First-principles data

[DFT-r2SCAN] ordered SrNi2Ge0.5Si0.5 [P-3m1]: formation energy = -0.45 eV/atom
[DFT-r2SCAN] LiGaGe-type lithium zinc antimonide: formation energy = -0.45 eV/atom
[DFT-r2SCAN] LaZn2In [Cmcm]: formation energy = -0.49 eV/atom
[DFT-r2SCAN] IrSn [P6/mmm]: formation energy = -0.17 eV/atom
[DFT-r2SCAN] TiIr2 [Immm]: formation energy = -0.55 eV/atom
[DFT-r2SCAN] Tm3Sb [P4_2/n]: formation energy = -0.68 eV/atom
[DFT-r2SCAN] Ti0.5Nb0.5C [Fm-3m], chemically disordered alloy: formation energy = -0.84 eV/atom
[DFT-r2SCAN] melilite-type Gd2Be2GeO7: formation energy = -3.08 eV/atom
[DFT-r2SCAN] ordered Sr0.25Ca0.75MgSi2O6 [P2]: formation energy = -3.19 eV/atom
[DFT-r2SCAN] Sr3Ti2O5F4 [I4/mmm]: formation energy = -3.71 eV/atom
[DFT-r2SCAN] Mg2Ga4Sn [P-1]: formation energy = -0.02 eV/atom
[DFT-r2SCAN] Y2CoCu [P2_1/m]: formation energy = -0.12 eV/atom
[DFT-r2SCAN] Y2RuPd [P4/mmm]: formation energy = -0.67 eV/atom
[SevenNet-l3i5 (machine-learned potential)] ordered TiS0.8Se1.2 [C2/m], C2/m order with 23% unlike pairs (remark: doubtful: it includes the strain energy of another functional's geometry): formation energy = -1.19 eV/atom
[DFT-r2SCAN] CrB-type YGe: formation energy = -0.98 eV/atom
[RPBE] L12 TiRh3: formation energy = -0.62 eV/atom